Compound, Space group, System, Functional, Remark, Result
Na6PbO5, I4mm, -, r2SCAN, signs depend on the cell's orientation, piezoelectric constant e15 -0.01 C/m²; piezoelectric constant e31 -0.06 C/m²; piezoelectric constant e33 -0.47 C/m²
Al2CdGa2O8Zn, #12, -, PBEsol, doubtful, orientationally averaged effective hole mass (harmonic average) 1.472 m₀
WFe4Al5, P4/mmm, -, r2SCAN, -, hyperbolic spectral bandwidth Δ(ħω) 0.00 eV; average interband ε₂ between 800 and 2500 nm 46
NbRu2Zn, Fm-3m, -, PBEsol+DMFT, -, maximum long-time d-shell magnetic moment in the paramagnetic phase 0.091 μ_B; maximum instantaneous local moment of a d shell 1.677 μ_B; quasiparticle mass enhancement 1.148
AgGa2Nb, #123, -, r2SCAN, -, K0 139 GPa
Br8Cu2KV, #2, -, r²SCAN+rVV10, -, magnetic moment 0.00 μ_B/atom
Al2Ca2O9Sn2, #60, "oxygen-site vacancy (VO), site 8d at 0.01 0.23 0.93", r²SCAN with HSE06 band edges, further charges may be stable, emission linewidth at room temperature for hole capture by the 0 charge state 0.79 eV
CaCu2Ga, R-3m, -, r2SCAN, -, Vzz(Ca) -2.84 ×10²¹ V/m²; asymmetry parameter of the electric field gradient at Ca 0.00; absolute value of eQV_zz/h at the calcium nucleus 2.80 MHz; highest-frequency Ca NQR line 0.600 MHz; Vzz(Cu) 6.27 ×10²¹ V/m²; asymmetry parameter of the electric field gradient at Cu 0.00
GeO4Ti, #65, substitutional antimony on the germanium site (SbGe), HSE06, further charges may be stable, trap level Et − Ev (+1/0) 2.90 eV; trap depth Ec − Et (+1/0) 0.00 eV
GaNaRb2Sb2, #72, -, r²SCAN+rVV10 shifted to the HSE06 gap, -, static refractive index n(0) 2.81; optical permittivity ε_opt 7.91; optical constant n at 589 nm 3.39; long-wavelength Δn 0.245; birefringence value (Δn) at λ = 589 nm 0.398; threshold energy for direct absorption of 1 per micrometer 1.59 eV
Ca2Na2NpO6, #12, -, HSE06, -, calculated energy gap 4.20 eV
CoIr2Sc3, #65, -, r2SCAN, -, magnetic moment 0.05 μ_B/atom
Ir4La2Si3Ta, #115, -, r2SCAN, -, La 5d orbital occupancy per atom 2.2; La 5d-band center vs. EF (occupied states) -2.88 eV; La 4f orbital occupancy per atom 0.2; La 4f-band center vs. EF (occupied states) -2.23 eV; Ta 5d orbital occupancy per atom 3.9; Ta 5d-band center vs. EF (occupied states) -3.09 eV
Cr6AlSi, Pm-3, -, r2SCAN, "With all its spins parallel, the crystal lies 41 meV per spin above this order in r2SCAN, which is far less than in the model. So its spins don't follow the model, and none of these values can be relied on", TCW -3370 K
SnO (tin monoxide), #19, -, r2SCAN, -, mean polar LO phonon energy 59 meV
InOP, #12, -, rev-vdW-DF2, -, electron effective mass m* 0.22 m₀
KAg2MoBr8, P-1, -, r²SCAN+U+rVV10, -, orbital-resolved DOS at EF for Ag 4d (eV⁻¹ per Ag atom) 0.38; orbital-resolved DOS at EF for Mo 4d (eV⁻¹ per Mo atom) 0.56; orbital-resolved DOS at EF for Br 4p (eV⁻¹ per Br atom) 0.47
Ag3NbTe4, #215, at 600 K, r²SCAN+rVV10, -, frequency ω at which the normalized cumulative κL of 100 nm grains reaches 50% 23 1/cm; frequency ω at which the normalized cumulative κL of 100 nm grains reaches 90% 49 1/cm
"P63/mmc La(0001) on Fm-3m TaN(100), fit 2", -, -, r²SCAN+rVV10, -, interfacial work of separation 2.38 J/m²; shortest interfacial contact distance 2.45 angstrom; junction contact potential 0.356 eV
IrGa2, Cmcm, -, r2SCAN, -, imaginary part of the interband dielectric function at 0.5 eV 12; imaginary part of the interband dielectric function at 0.75 eV 11; imaginary part of the interband dielectric function at 1 eV 12; imaginary part of the interband dielectric function at 1.25 eV 14; imaginary part of the interband dielectric function at 1.5 eV 13; imaginary part of the interband dielectric function at 2 eV 12
CuPt-type In0.5Ga0.5P, -, phosphorus-on-indium antisite (PIn), DD-RSH-CAM, further charges may be stable, trap level Et − Ev (+2/+1) 0.79 eV; trap depth Ec − Et (+2/+1) 0.77 eV; trap level Et − Ev (+1/0) 1.04 eV; trap depth Ec − Et (+1/0) 0.53 eV
BiCuO3, #62, mobile electrons, HSE06 + spin-orbit coupling, -, "S (900 K, doping 1e+18 cm⁻³) -779 μV K⁻¹; S (900 K, doping 1e+19 cm⁻³) -584 μV K⁻¹; S (900 K, doping 1e+20 cm⁻³) -386 μV K⁻¹; S (900 K, doping 1e+21 cm⁻³) -191 μV K⁻¹"
BrI2Li2Na, #139, at 1 GPa, HSE06, -, calculated energy gap 5.18 eV
NbVW6, #65, -, r2SCAN, -, real part of the dielectric function at 633 nm -2.4; imaginary relative permittivity (2nk) at 633 nm 25